Calculations on Li4Sc3NpTe8 in R-3m with r2SCAN+rVV10 yield a zz component of the Sc electric-field-gradient tensor in its principal axis system of -0.43 ×10²¹ V/m², an asymmetry parameter η of the Sc EFG tensor of 0.31, an absolute value of eQV_zz/h at the scandium nucleus of 2.29 MHz and a highest ν_NQR(Sc) of 0.485 MHz.
With r2SCAN+U, we obtain for Hg-1223 (HgCu3Ca2Ba2O8) a zz component of the Ba electric-field-gradient tensor in its principal axis system of 4.72 ×10²¹ V/m², an asymmetry parameter η of the Ba EFG tensor of 0.00, an absolute value of eQV_zz/h at the barium nucleus of 26.9 MHz, a highest ν_NQR(Ba) of 13.5 MHz, a zz component of the Ca electric-field-gradient tensor in its principal axis system of -1.06 ×10²¹ V/m² and an asymmetry parameter η of the Ca EFG tensor of 0.00.
Calculations on Sn3PdRu2Mg3 in No. 189 with r2SCAN yield a zz component of the Mg electric-field-gradient tensor in its principal axis system of 1.21 ×10²¹ V/m², an asymmetry parameter η of the Mg EFG tensor of 0.73, an absolute value of eQV_zz/h at the magnesium nucleus of 5.84 MHz, a highest ν_NQR(Mg) of 1.62 MHz, a zz component of the Ru electric-field-gradient tensor in its principal axis system of 6.43 ×10²¹ V/m² and an asymmetry parameter η of the Ru EFG tensor of 0.00.
With r2SCAN, we obtain for La(HCO2)3 in No. 160 a zz component of the La electric-field-gradient tensor in its principal axis system of -3.49 ×10²¹ V/m², an asymmetry parameter η of the La EFG tensor of 0.00, an absolute value of eQV_zz/h at the lanthanum nucleus of 17.4 MHz, a highest ν_NQR(La) of 3.73 MHz, a zz component of the H electric-field-gradient tensor in its principal axis system of 2.40 ×10²¹ V/m² and an asymmetry parameter η of the H EFG tensor of 0.06.
Calculations on InAu10Sr in No. 47 with r2SCAN yield a zz component of the Sr electric-field-gradient tensor in its principal axis system of 4.23 ×10²¹ V/m², an asymmetry parameter η of the Sr EFG tensor of 0.57, an absolute value of eQV_zz/h at the strontium nucleus of 31.2 MHz, a highest ν_NQR(Sr) of 5.06 MHz, a zz component of the In electric-field-gradient tensor in its principal axis system of 15.4 ×10²¹ V/m² and an asymmetry parameter η of the In EFG tensor of 0.45.
With r2SCAN, we obtain for AgCa5 in No. 62 a zz component of the Ag electric-field-gradient tensor in its principal axis system of -4.35 ×10²¹ V/m² and an asymmetry parameter η of the Ag EFG tensor of 0.89.
Calculations on AgVSb in No. 129 with r2SCAN yield a zz component of the V electric-field-gradient tensor in its principal axis system of 1.11 ×10²¹ V/m², an asymmetry parameter η of the V EFG tensor of 0.00, an absolute value of eQV_zz/h at the vanadium nucleus of 1.40 MHz, a highest ν_NQR(V) of 0.300 MHz, a zz component of the Ag electric-field-gradient tensor in its principal axis system of -4.57 ×10²¹ V/m² and an asymmetry parameter η of the Ag EFG tensor of 0.00.
With r2SCAN, we obtain for Ni9Si4B2 in No. 121 a zz component of the Si electric-field-gradient tensor in its principal axis system of 3.95 ×10²¹ V/m², an asymmetry parameter η of the Si EFG tensor of 0.13, a zz component of the B electric-field-gradient tensor in its principal axis system of 0.63 ×10²¹ V/m², an asymmetry parameter η of the B EFG tensor of 0.18, an absolute value of eQV_zz/h at the boron nucleus of 0.615 MHz and a highest ν_NQR(B) of 0.309 MHz.